compound & symmetry & system & functional & remark & result \\
\hline
MgCd3S4 & P-43m & Na on Cd's site & r2SCAN+rVV10, against HSE06's band edges & - & defect's deepest level, from the nearer band edge 0.64 eV; dopant acceptor level above the valence-band top 0.64 eV \\
CaBiSe$_2$F & P4/nmm, no. 129 & H interstitial defect (H$_{\mathrm{i}}$) & a hydrogen-like model (on r2SCAN+rVV10's band mass) & a hydrogen-like estimate & defect's deepest level, from the nearer band edge 0.00 eV; defect's donor level, below the conduction-band bottom 0.00 eV \\
In$_2$SbAs & P-4m2, no. 115 & Zn incorporated on the In sublattice (Zn$_{\mathrm{In}}$) & a hydrogen-like model (on r2SCAN+rVV10's band mass) & a hydrogen-like estimate & defect's deepest level, from the nearer band edge 0.04 eV; Zn's acceptor level above the valence-band top 0.04 eV \\
NiSi$_{64}$ (nickel silicide) & R-3m, no. 166 & Al incorporated on the Si sublattice (Al$_{\mathrm{Si}}$) & r2SCAN, against HSE06's band edges & - & defect's deepest level, from the nearer band edge 0.36 eV; defect's acceptor level, above the valence-band top 0.36 eV \\
SrSc2O4 & Cmcm & Mg on Sc's site & r2SCAN, against HSE06's band edges & - & defect's deepest level, from the nearer band edge 1.26 eV; defect's acceptor level, above the valence-band top 1.26 eV \\
orthorhombic ZnGeN2 & Pna21 & interstitial Be & a hydrogen-like model (on r2SCAN's band mass) & a hydrogen-like estimate & defect's deepest level, from the nearer band edge 0.11 eV \\
triclinic bismuth niobate & - & Ta incorporated on the Bi sublattice (Ta$_{\mathrm{Bi}}$) & r2SCAN, against HSE06's band edges & - & defect's deepest level, from the nearer band edge 0.72 eV \\
GaNbO$_4$ (gallium niobate) & C2/m, no. 12 & Zn incorporated on the Ga sublattice (Zn$_{\mathrm{Ga}}$) & r2SCAN, against HSE06's band edges & - & defect's deepest level, from the nearer band edge 1.42 eV; defect's acceptor level, above the valence-band top 1.42 eV \\